{"formula": "Cu2ZnSnS4", "sg": "Pmn21", "case": "Cl substituting for S (site 3 of 3), 1 in 16", "xc": "r2SCAN meta-GGA", "lattice constant a [Å]": 7.706, "lattice constant b [Å]": 6.624, "lattice constant c [Å]": 6.311, "mean distance from the doped site to its 4 nearest neighbours [Å]": 2.595, "change in volume per atom [%]": 1.535}
{"formula": "Rb4CuAgP2", "sg": "C2/m", "case": "1 + 1 superlattice", "xc": "GGA-PBEsol", "electron effective mass [electron masses]": 0.44}
{"formula": "hexagonal Sb2 Zn1 Zr6", "sg": "P-62m, hexagonal", "xc": "PET-OMAD-S (machine-learned potential)", "formation energy [eV per atom]": -0.56}
{"formula": "monoclinic Fe1 Pa2 S6", "sg": "P2_1/c, monoclinic", "xc": "r2SCAN meta-GGA", "field gradient Vzz (Fe) [×10²¹ V/m²]": -11.1, "field gradient's asymmetry (Fe)": 0.36}